First-principles data

## ordered Sn$_{0.375}$Ge$_{0.625}$ [#215]
DFT-PBEsol results
cell volume (8 atoms): 217.2 Å³

## TaAg [#123]
PET-OMat-S (machine-learned potential) results
unit-cell volume (Z = 1): 35.23 Å³